First-principles data

## triclinic In2CuGeO6 [P1, #1]
r2SCAN shifted to the HSE06 gap results
refractive index in the long-wavelength limit: 2.02
optical permittivity ε_opt: 4.09
refractive index at 589 nm: 2.08
long-wavelength birefringence: 0.101
birefringence Δn at 589 nm: 0.115
νd: 19